Task: estimate the PET-OMAD-S (machine-learned potential) result for ordered Al$_{0.25}$In$_{0.75}$Sb$_{0.875}$As$_{0.125}$ in Cm, #8.
Answer: unit cell volume 1031 Å³ and number of atoms in the cell 32

Q: What does SevenNet-0 (machine-learned potential) give for ordered LiBa$_{0.5}$Sr$_{0.25}$Ca$_{0.25}$Bi in C2/m, #12?
A: The cell volume V (24 atoms) is 734.9 Å³.

Task: estimate the r2SCAN result for VCo$_{2}$Pt$_{2}$ in P4/m, #83.
Answer: cell volume (Z = 2) 132.2 Å³ and volume per atom 13.22 Å³

Task: estimate the MACE-MPA-0 (machine-learned potential) result for ordered GaSb$_{0.5}$P$_{1.5}$ in P3m1, #156.
Answer: unit cell volume 295.1 Å³ and number of atoms in the cell 12

Task: estimate the HSE06 result for ZnSiN2 in Pmc21.
Answer: cell volume (Z = 2) 82.08 Å³ and volume per atom 10.26 Å³

Task: estimate the AM05 result for CrAl12 in Im-3.
Answer: unit-cell volume (26 atoms) 413.0 Å³

Q: What does r²SCAN+D4 give for Li$_{2}$AlNbO$_{5}$ in P4/nmm, #129?
A: The unit cell volume (Z = 2) is 194.8 Å³.

Q: What does HSE06+D3 give for Cs$_{4}$Sb$_{2}$O$_{5}$ in Cm, #8?
A: The unit-cell volume is 567.6 Å³ and the number of formula units Z is 2.

Q: What does PBEsol give for Ga$_{5}$AlN$_{6}$ in Pmm2, #25?
A: The conventional cell volume (12 atoms) is 134.5 Å³.

Task: estimate the PBE+U result for MnNiTi2O6 in R3.
Answer: volume of the conventional unit cell (hexagonal axes, 30 atoms) 323.7 Å³

Q: What does r2SCAN give for Mg$_{3}$As$_{2}$ in P4$_{2}$/nmc, #137?
A: The unit-cell volume (10 atoms) is 238.6 Å³.

Q: What does r2SCAN give for Ti$_{2}$MoC in C2/m, #12?
A: The cell volume (8 atoms) is 105.9 Å³.

Q: What does SevenNet-l3i5 (machine-learned potential) give for Ba$_{3}$LaY$_{3}$O$_{9}$ in R3, #146?
A: The cell volume (hexagonal axes, Z = 3) is 876.7 Å³.

Q: What does PBEsol give for Sr$_{2}$TiPbO$_{6}$ in I4/m, #87?
A: The unit cell volume (20 atoms) is 267.7 Å³ and the volume per atom is 13.38 Å³.

Q: What does LDA give for cubic perovskite RbPbBr$_{3}$?
A: The cell volume is 190.6 Å³, the number of formula units Z is 1 and the volume per atom is 38.11 Å³.

Q: What does PBE give for SnPb4Ge5 in I-4m2?
A: The cell volume V is 655.3 Å³ and the number of formula units Z is 2.